Formula, Symmetry, Case, Functional, Remark, Result
RhSn₄, Ccce, -, r2SCAN, -, volume 23.2 Å³ per atom
CrGa₂O₈Sb, Cmmm, absolute temperature 600 K, r²SCAN+U, -, frequency below which heat is carried in 100 nm grains (50%) 124 cm-1; frequency below which heat is carried in 100 nm grains (90%) 288 cm-1
Br₃H₂IPu₂, P3m1, -, r²SCAN+rVV10, -, volume 24.5 Å³ per atom
CeRb₂SnTe₄, P2/m, -, r²SCAN+rVV10, -, energy of formation -1.13 eV per atom
Ca₂NSr, R3̄m, -, r²SCAN+rVV10, -, absorption of a small sphere in water (400 to 700 nm) 39 μm²/μm³; absorption of a small sphere in water (700 to 1350 nm) 10 μm²/μm³
YbSi₂ (112̄0) deposited on hexagonal CdSe (101̄0), -, -, r²SCAN+rVV10 with HSE06 band edges, this method failed a lab check: a barrier's change between two metals on one substrate, electron barrier 0.402 eV; hole barrier 1.06 eV
BaGaPaO5, C2/c, -, r2SCAN, -, "electrons per atom (filled shells, Ba 5p) 5.9; band centre from the valence band top (filled shells, Ba 5p) -10.24 eV; electrons per atom (filled shells, Ga 4s) 0.5; band centre from the valence band top (filled shells, Ga 4s) -5.23 eV; electrons per atom (filled shells, Ga 4p) 0.8; band centre from the valence band top (filled shells, Ga 4p) -2.75 eV"
Am₂Cl₆Tl, P3̄1m, -, HSE06, -, theoretical gap of one spin 5.51 eV
Br₆CrMn, C2/m, -, r²SCAN+U+rVV10, -, energy of formation -0.89 eV per atom
Al₅Co₂Y₃, P4/mbm, -, r2SCAN, -, nearest neighbours (Co–Al) 2.54 Å; nearest neighbours (Y–Co) 2.81 Å; nearest neighbours (Y–Al) 3.07 Å
LaZn₂Zr, P4/mmm, -, r2SCAN, -, mean Bader charge (La) 1.03 e; mean Bader charge (Zr) 1.14 e; mean Bader charge (Zn) -1.08 e
Ge₂MgPtSr, I4̄m2, -, PET-OMat-S (machine-learned potential), -, elastic constant C44 46.79 GPa; Poisson's ratio (Hill average) 0.259; longitudinal speed of sound in a polycrystal 4.127 km/s; transverse speed of sound in a polycrystal 2.355 km/s; elastic Debye temperature 282.6 K
Ca₃Ge₃Mo₂O₁₂, Ia3̄d, -, HSE06, -, sizes of the largest moments within atomic spheres (Mo) 1.75 μB
Cr₂FeIrN, Pmm2, -, r2SCAN, "metallic, and in good metals electrons carry most of the heat", bulk over shear modulus 1.74; longitudinal sound speed 5.69 km/s; transverse sound speed 3.24 km/s; mean sound speed 3.60 km/s; Debye temperature 472 K; minimum lattice thermal conductivity 1.3 W/(m K)
O₆Pb₃Sn, R3̄, -, PBEsol, -, elastic Debye temperature 311.9 K
MoO2ICl, Cc, -, r²SCAN+rVV10, -, energy above hull 22 meV/atom; cohesive energy 4.35 eV/atom; density 4.25 g/cm³; formation energy with spin-orbit coupling -1.455 eV/atom